According to r2SCAN+rVV10, K2NaInSb2 in Cmce has a mean electron mass of 0.29 m_e.
At the r²SCAN level, Ti5Si2P2 in Cmce shows a nearest neighbours (Si–Si) of 2.39 Å and a nearest neighbours (Ti–P) of 2.51 Å.
According to r²SCAN, NiIrGe2 in Pmc21 has a resistivity times mean free path along worst axis of 30.6 ×10⁻¹⁶ Ω m².
At the r2SCAN with HSE06 band edges level, a H interstitial defect in TaAlO4 in C2/m (defect formation energy minimized over growth conditions) shows a formation energy with Fermi level in mid gap of 0.46 eV.
According to r2SCAN+rVV10, C19H15NOS2 in P2_1 has an energy above hull of 183 meV/atom, a cohesive energy of 5.18 eV/atom and a density of 1.45 g/cm³.
According to r²SCAN, ScPtAgO4 in Imma has a gap slope with pressure of 3.8 meV/GPa, a calculated gap slope with log volume of -0.54 eV, a calculated least direct gap slope with log volume of 0.97 eV and a hydrostatic bulk modulus of 141 GPa.
At the r²SCAN level, CuMg2Si2 in C2/m shows a resistivity times mean free path along worst axis of 29.6 ×10⁻¹⁶ Ω m².
At the HSE06 level, SrV2(PO4)2·2H2O in C2/m shows a sizes of the largest moments within atomic spheres (V) of 2.24 μB.
At the PBEsol+DMFT level, Ni2YLaGe4 in Amm2 (under biaxial strain of -0.75% in the (001) plane) shows a largest lasting moment of a d shell in the paramagnet of 0.049 μB, a largest instantaneous moment of a d shell of 0.985 μB and a mass enhancement of the quasiparticles of 1.099.
At the r²SCAN level, the (103) face of FeMoTa4 in P4/mmm (outermost layer FeMoTa4, subsurface FeMoTa4) shows a surface energy of 2.73 J/m2.
According to r2SCAN+rVV10, PuCoBaSe3 in Cmcm has a mean Bader basin volume (Ba) of 26.9 Å³, a mean Bader basin volume (Co) of 14.8 Å³, a mean Bader basin volume (Pu) of 20.7 Å³ and a mean Bader basin volume (Se) of 31.8 Å³.
At the r²SCAN level, AuCuLaSi2 in I-4m2 shows a field gradient's asymmetry (La) of 0.00, a field gradient Vzz (Cu) of -1.48 ×10²¹ V/m² and a field gradient's asymmetry (Cu) of 0.00.
According to r²SCAN, TaMn2Si in Fm-3m has a net moment of 0.25 μB/atom.
At the r2SCAN+rVV10 level, Rh2PtK2Se6 in C2/m shows an electrons per atom (filled shells, K 3p) of 6.0, a band centre from the valence band top (filled shells, K 3p) of -14.23 eV, an electrons per atom (filled shells, Pt 5d) of 8.4, a band centre from the valence band top (filled shells, Pt 5d) of -3.68 eV, an electrons per atom (filled shells, Rh 4d) of 7.9 and a band centre from the valence band top (filled shells, Rh 4d) of -2.12 eV.
According to r²SCAN, MoNaRbO4 in P2_1/m has a hole mass (along b) of 2.6 m_e.
According to r2SCAN+rVV10, SnCa5Se6 in C2/m (600 K) has a median free path (heat carriers) of 22 nm, a median speed (heat carriers) of 2.3 km/s and a median lifetime (heat carriers) of 8.1 ps.
At the r2SCAN+rVV10 level, the (113) face of SnCdAg2Se2S2 in Fmm2 (outermost layer Ag, subsurface S and, on the other side, outermost layer Se, subsurface Sn) shows a mean surface energy of 0.51 J/m² and a mean tensile surface stress averaged over directions of 0.4 N/m.
At the r2SCAN+U shifted to the HSE06 gap level, MgNi2P2O8 in C2/c shows an onset of direct absorption at 1 per μm of 5.04 eV, a calculated onset above band gap of 0.27 eV, an onset of direct absorption at 10 per μm of 5.47 eV, a direct absorption at 589 nm of 0.00 per μm and an efficiency of an ideal solar cell 0.5 μm thick by direct absorption of 0.0 %.
According to HSE06 + spin-orbit coupling, the junction between GaAs0.9375P0.0625 and Al0.9375Ga0.0625As0.375P0.625 on GaAs(110) has an electron barrier from the first layer into the second of -0.0805 eV, a hole barrier from the first layer into the second of 0.721 eV, a calculated first layer's gap of 1.35 eV and a calculated second layer's gap of 1.99 eV.
According to r2SCAN with HSE06 band edges, Mg at the La position in fergusonite NbLaO4 in C2/c has a transition level above valence band (+3/+2) of 0.45 eV and a transition level below conduction band (+3/+2) of 4.92 eV.
According to PET-MAD-S 1.6+D3(BJ) (machine-learned potential), SnGe in Imm2 (+1.12% shear strain between [010] and [100]) (remark: without LO-TO splitting) has a top optical phonon of 250 cm-1.
At the r2SCAN+rVV10 level, BiPtCa2 in P4/mmm shows an electrons per atom (filled shells, Pt 5d) of 9.5, a band centre from the Fermi level (filled shells, Pt 5d) of -2.87 eV, an electrons per atom (filled shells, Bi 6s) of 1.9, a band centre from the Fermi level (filled shells, Bi 6s) of -10.99 eV, an electrons per atom (filled shells, Bi 6p) of 4.1 and a band centre from the Fermi level (filled shells, Bi 6p) of -2.57 eV.
At the PBEsol level, Pd2NiTi in P4/mmm shows a lowest optical phonon at the zone centre (negative if imaginary) of 134.3 cm⁻¹.
At the r²SCAN level, ZnMg3Se4 in P-43m shows a rms displacement along one axis (Mg, 0 K) of 6.0 pm, a rms displacement along one axis (Mg, 300 K) of 11.8 pm, a rms displacement along one axis (Zn, 0 K) of 5.0 pm, a rms displacement along one axis (Zn, 300 K) of 12.1 pm, a rms displacement along one axis (Se, 0 K) of 4.5 pm and a rms displacement along one axis (Se, 300 K) of 10.8 pm.
At the PBEsol level, YRbSeTe in R3m shows a bulk modulus of 34 GPa.
At the r²SCAN level, AlNiNd in P-62m (remark: 4f moments left out) shows a net moment of 0.00 μB/atom. Experiment gives it a saturation moment per atom of 0.533 μB (Fe2P type, printed per rare-earth atom).
According to HSE06 fit to orders, V2AlO4 in I4_1/amd (transition: Néel) has a mean-field Néel temperature by the fit to orders in HSE06 of 685 K, a Curie-Weiss temperature by the fit to orders in HSE06 of -886 K, a magnon bandwidth by the fit to orders in HSE06 of 191 meV and a magnon speed by the fit to orders in HSE06 of 42.4 km/s.
At the r²SCAN level, IrCo in Cm shows a plasma frequency of 4.81 eV, a rms Fermi velocity of 3.56 ×10⁵ m/s, a resistivity times mean free path of 8.27 ×10⁻¹⁶ Ω m², a lowest plasma frequency of 4.07 eV, a highest plasma frequency of 5.40 eV and a resistivity times mean free path along best axis of 6.90 ×10⁻¹⁶ Ω m².
According to r²SCAN, Ca10V6O25 in P-3 has a mean Bader basin volume (Ca) of 12.5 Å³, a mean Bader basin volume (V) of 7.3 Å³ and a mean Bader basin volume (O) of 15.7 Å³.
At the r2SCAN+rVV10 level, a LaMg3(111) [Fm-3m]/CaSnF6(01-12) [R-3] stack (remark: this method failed a lab check: work of separation) shows a work of separation of 4.48 J/m².
At the r2SCAN with HSE06 band edges level, W at the Nb position in NbCsB2O6 in Pmn2_1 shows a unpaired electrons (charge +1) of 0.00, a unpaired electrons (charge 0) of 1 and a unpaired electrons (charge -1) of 2.
According to PBEsol, MoKCs2F6 in Fm-3m has a bulk modulus of 38 GPa.